With r2SCAN, we obtain for Ca6Ga5 [No. 71] a nearest-neighbour bond length d(Ca–Ga) of 3.13 Å.

Calculations on Ba2NiPt4Sn3 [P-4m2] with r2SCAN yield a resistivity × MFP, worst axis of 42.3 ×10⁻¹⁶ Ω m² and a transport spin polarization Pt of 20 %.

With r2SCAN, we obtain for AgAu7In2Sn2 [No. 139] a DOS at EF with SOC of 0.34 per eV per atom.

With r2SCAN, we obtain for CaF5Sb [No. 9] a ΔE_hull of 61 meV/atom, an E_coh per atom of 4.46 eV atom⁻¹, a crystal density of 3.67 g cm⁻³ and a heat of formation with spin-orbit effects included of -3.169 eV atom⁻¹.

With r²SCAN+rVV10 with HSE06 band edges, we obtain for a SiGe(110)/PbClF(001) stack a valence band offset ΔEv (positive if lower in PbClF) of 3.03 eV and a conduction band offset ΔEc (positive if lower in PbClF) of -0.250 eV.

Calculations on CsF6TeTl [No. 143] with r2SCAN yield a volume of 19 Å^3/atom.

With HSE06+BSE, we obtain for CsNaSeF6 [P312] a binding energy Eb of the lowest-energy direct exciton of 2.447 eV, a lowest bright exciton energy of 3.415 eV and an index of refraction n at a wavelength of 589 nm accounting for electron-hole attraction of 1.630.

Calculations on the (111) surface of melilite-type Be2GeNd2O7 with r2SCAN yield a surface energy σ of 1.6 J/m2.

Calculations on Ca5Pd3 [No. 140] with r2SCAN yield an ε2^inter(0.5 eV) of 76, an ε2^inter(0.75 eV) of 46, an ε2^inter(1 eV) of 29, an ε2^inter(1.25 eV) of 19, an ε2^inter(1.5 eV) of 17 and an ε2^inter(2 eV) of 9.6.

With r2SCAN, we obtain for KAu(IO3)4 [P1] a principal component of the electric field gradient at the potassium site of -1.84 ×10²¹ V/m², an EFG asymmetry (K) of 0.92, a modulus of the potassium nuclear quadrupole coupling e²Qq/h of 2.69 MHz and a maximum potassium nuclear quadrupole resonance (NQR) frequency of 1.52 MHz.

Calculations on InSiTe3(0001) deposited on NaHoS2(0001) with r²SCAN+rVV10 yield a work of separation W_sep of 0.31 J/m2, a shortest nearest-neighbor distance across the interface of 3.29 Å and an interface dipole of 1.08 eV.

Calculations on GeIn2N4Zn [No. 7] with r²SCAN+rVV10 yield a crystal density of 6.65 g cm⁻³, a decomposition energy ΔEd (compound minus competing phases) of 15 meV/atom and an E_coh per atom of 4.04 eV atom⁻¹.

Calculations on Br4InKTl2 [No. 10] (biaxially strained by -0.8% in the (100) plane) with PBEsol yield a lowest optical-branch frequency at the BZ center (negative for an imaginary mode) of 19.19 1/cm, a mean electronic dielectric constant ε∞ of 4.901 and a long-wavelength refractive index n∞ averaged over polarisation directions of 2.214.

With HSE06, we obtain for CoGeMn2 [No. 216] (under biaxial strain of -3% in the (001) plane, other dimensions fixed) (remark: doubtful: the run may have ended in a false, metastable or unconverged electronic or spin state) a lowest optical-branch frequency at the BZ center (negative for an imaginary mode) of 176.3 1/cm.

With r2SCAN, we obtain for K3LiP2O7 [C2221] a ν of the strongest IR band of 1097 1/cm, an infrared intensity IIR of the strongest IR-active phonon of 1034 km/mol, a total IR intensity of 6238 km/mol and a largest ωLO among the polar modes of 1181 1/cm.

With r2SCAN, we obtain for RbLiOs2O8 [C2/m] a net magnetization of 0.0 μB per atom.